Calculated properties

## Hf2VWC4 in C2/m
r²SCAN results
conventional cell volume: 175.4 Å³
number of atoms in the cell: 16
volume per atom: 10.96 Å³

## Ag3Sc2Au2Zn in P-4m2
GGA-PBEsol results
conventional cell volume: 137.8 Å³
number of atoms in the cell: 8

## LaPu2B6C3 in R-3m
SOGGA results
remark: not the ground state
conventional cell volume (hexagonal axes, Z = 3): 404.2 Å³

## Mn4Co3Ni in P4/mmm
r²SCAN results
conventional cell volume: 93.65 Å³
number of atoms in the cell: 8
volume per atom: 11.71 Å³

## InAl4Sb2As3 in I-4m2
HSE results
conventional cell volume: 529.4 Å³
number of atoms in the cell: 20

## Sc2BiSe in R-3m
GGA-PBEsol results
conventional cell volume (hexagonal axes, 12 atoms): 272.2 Å³

## In3S4 in C2/m
r²SCAN results
conventional cell volume: 318.8 Å³
number of formula units Z: 2
volume per atom: 22.77 Å³

## Sc11VAs4P4 in P4/m
GGA-PBE results
conventional cell volume: 389.8 Å³
number of atoms in the cell: 20

## ScAlF6 in R-3
OFR2 results
conventional cell volume (hexagonal axes, Z = 3): 303.1 Å³

## LaY3Al4O12 in Im-3m
GGA-PBE results
conventional cell volume: 417.8 Å³
number of atoms in the cell: 40

## aluminum phosphate in P-1
r²SCAN results
conventional cell volume (Z = 6): 627.8 Å³

## Ag3Sn2Sb in P63/mmc
r²SCAN results
conventional cell volume (12 atoms): 280.7 Å³
volume per atom: 23.39 Å³

## YRuVO6 in P-1
r²SCAN results
conventional cell volume (72 atoms): 821.5 Å³

## TaGe in F-43m
revTPSS results
conventional cell volume (8 atoms): 194.7 Å³

## Cu2SrSe2 in P-3m1
r²SCAN results
conventional cell volume: 105.9 Å³
number of formula units Z: 1

## YAuF6 in P4/mnc
r2SCAN+rVV10 results
conventional cell volume: 452.8 Å³
number of atoms in the cell: 32